Simulation summary

At the DFT (PBE) level, intermetallic V4Mo3Sn (space group Im-3m) shows a magnetic moment of 0.00 μB per formula unit. According to DFT-LDA, intermetallic CoIn4Cu5 (space group P3m1) has a magnetic moment per formula unit of 0.00 μB. At the hybrid DFT (HSE06) level, Co3N2 (cobalt nitride) (space group I4/mmm) (remark: another spin order may be lower) shows a total spin moment of 0.81 μB/formula unit. According to DFT (r2SCAN), Y4Si3 (space group I-43d) has a magnetic moment per formula unit of 0.00 μB. According to r2SCANh, Zn7In8Al8SnO32 (space group Fmm2) has a total spin moment per formula unit of 0.00 μB. According to r2SCANh, KCuHf(CN2)3 (space group P63) has a magnetic moment of 0.00 μB per formula unit. According to r2SCAN+rVV10, GeSi11C12 (space group P31m) has a total spin moment per formula unit of 0.00 μB. According to r2SCAN+rVV10, SiF4 (space group I-43m) has a net magnetic moment of 0.00 μB per formula unit. According to DFT (r2SCAN), NaSr2GdTe4 (sodium strontium gadolinium telluride) (space group I4/mmm) has a magnetic moment per formula unit of 0.00 μB. At the DFT (r2SCAN) level, intermetallic Mn5Fe3 (space group Cmmm) shows a net magnetic moment per formula unit of 27.23 μB. According to vdW-DF-C09, ZnCrF6 (space group R-3) has a magnetic moment of 2.0 μB per formula unit. At the DFT (r2SCAN) level, U2N3 (uranium nitride) (space group Ia-3) shows a total magnetic moment of 3.0 μB/formula unit. According to DFT (r2SCAN), KIO3 (space group Pna21) has a net magnetic moment of 0.00 μB per formula unit. According to r2SCAN+rVV10, Pt7FeNi8 (space group Fmmm) (remark: another spin order may be lower) has a total spin moment of 12.71 μB per formula unit. According to DFT-LDA, RhCo (space group P-6m2) has a magnetic moment per formula unit of 2.23 μB. According to r2SCAN+rVV10, intermetallic PtCu2Al2 (space group I-42d) has a net moment of 0.00 μB per formula unit.